First-principles data

compound & symmetry & method & remark & result \\
\hline
HoCsSe$_2$ & R$\bar{3}$m, rhombohedral & DFT-PBEsol & - & unit cell volume (hexagonal axes) 374.4 Å³; number of formula units Z 3 \\
NbAu$_2$Zn$_3$ & P4/mmm, tetragonal & DFT-PBEsol & - & unit cell volume 92.54 Å³; number of formula units Z 1; volume per atom 15.42 Å³ \\
UMn2 & Cmcm & PET-OMat-S (machine-learned potential) & doubtful: it relaxed to a cell whose proportions differ from the given one's by over 8% & unit cell volume 340.6 Å³; number of formula units Z 8 \\
Ac3WO7 & Cmcm & r2SCAN+U & - & volume of the unit cell (44 atoms) 723.4 Å³ \\
AlB2-type holmium diboride & - & rVV10 & - & volume of the conventional unit cell 36.15 Å³; number of atoms in the cell 3 \\
CaMgZn2Ga & I-4m2 & HSE03 & - & conventional cell volume (10 atoms) 210.0 Å³ \\
BaNa$_6$Sb & R$\bar{3}$m, rhombohedral & DFT-PBEsol & - & conventional cell volume (hexagonal axes) 868.8 Å³; number of formula units Z 3 \\
W$_2$Ni$_6$Mg$_3$Zn & I4mm, tetragonal & DFT-r2SCAN & - & unit cell volume 312.2 Å³; number of formula units Z 2 \\